DFT (r2SCAN) run on PtCuGa (C2/m, #12) finished: elastic stiffness C46 = 1.9 GPa
AM05 run on Ru4NiPdAl4 (Amm2, #38) finished: volume per atom = 13.1 Å³ per atom